First-principles data

K3FeAs2O6 (space group P-3m1)
functional: r2SCAN+U
CBM effective mass: 6.30 m_e

monoclinic ordered K0.5Na1.5CuP (space group Pm)
functional: r²SCAN
CBM effective mass: 0.29 m_e

NaCl-type cadmium sulphide
functional: r²SCAN
CBM effective mass: 0.23 m_e
experiment: CdS (phase not stated): electron mass = 0.2 m_e (isotropic)

monoclinic CeS3 (space group P21/m)
functional: r2SCAN+rVV10
CBM effective mass: 18.00 m_e

Cs2MnVBr6 (space group Fm-3m)
functional: r2SCAN+U+rVV10
CBM effective mass: 0.69 m_e

rhombohedral Ge2Sc2S2Te3 (space group R3m)
functional: OFR2
CBM effective mass: 0.76 m_e

rhombohedral RbK2YCl6 (space group R3)
functional: r2SCAN+rVV10
CBM effective mass: 12.00 m_e

KCuH2 (space group I-42d)
functional: MN12-L
remark: doubtful
CBM effective mass: 0.45 m_e

trigonal ScCu3Ga2O6 (space group P-3m1)
functional: GGA-PBEsol
CBM effective mass: 0.49 m_e

trigonal NaLiZnSe2 (space group P3m1)
functional: TASK
CBM effective mass: 0.22 m_e

rhombohedral Ba2CuO2F (space group R-3m)
functional: r²SCAN
CBM effective mass: 1.16 m_e

monoclinic CsSrVO4 (space group P21/m)
functional: r²SCAN
CBM effective mass: 4.40 m_e

trigonal BaBe2ZnB2O6F2 (space group P-3), under 8 GPa pressure
functional: HSE
CBM effective mass: 0.62 m_e

tetragonal Ra2CuWO6 (space group I4/mmm)
functional: r²SCAN
CBM effective mass: 3.00 m_e

hexagonal NaCuS (space group P-6m2)
functional: revTPSS
remark: doubtful: the gap is so narrow that the bands may be inverted
CBM effective mass: 0.09 m_e

triclinic PbCd2ZnSe4 (space group P1)
functional: GGA-PBEsol
CBM effective mass: 0.35 m_e

triclinic Na2LiP3O9·4H2O (space group P-1)
functional: r²SCAN
CBM effective mass: 0.56 m_e

monoclinic RbLiPbO2 (space group C2/m)
functional: r2SCAN+rVV10
CBM effective mass: 1.10 m_e

BaPTe3 (space group P21/c)
functional: r2SCAN+rVV10
CBM effective mass: 0.66 m_e

tetragonal C24H20Si (space group P-421c), -1% (110) biaxial strain
functional: rVV10
CBM effective mass: 1.71 m_e

tetragonal YScIn2N4 (space group P4mm)
functional: DFT-LDA
CBM effective mass: 0.27 m_e

monoclinic RbPCl6 (space group C2/m)
functional: GGA-PBEsol
CBM effective mass: 0.87 m_e

trigonal ordered Al0.75Ga0.25SF (space group P3m1)
functional: HSE06+D3
CBM effective mass: 0.36 m_e

tetragonal sodium tetrathiotantalate (space group I-42m)
functional: r²SCAN
CBM effective mass: 1.13 m_e

tetragonal SrCa2SbN (space group P4/mmm)
functional: r²SCAN
CBM effective mass: 0.26 m_e

scheelite lutetium niobate (space group I41/a)
functional: r²SCAN
remark: doubtful
CBM effective mass: 2.30 m_e

monoclinic KLi2RhF6 (space group C2/c)
functional: r²SCAN
CBM effective mass: 4.30 m_e

GaAl2N3 (space group I-4m2), -2% biaxial strain in the (001) plane
functional: GGA-PBEsol
CBM effective mass: 0.38 m_e

cubic Er3Au3Sb4 (space group I-43d)
functional: r²SCAN
CBM effective mass: 0.29 m_e

rhombohedral CsLi2ScI6 (space group R-3)
functional: r2SCAN+rVV10
CBM effective mass: 5.30 m_e

Au2S (space group Pn-3m)
functional: r²SCAN
CBM effective mass: 0.26 m_e

MgZn5S4Te2 (space group Cm)
functional: r²SCAN
CBM effective mass: 0.19 m_e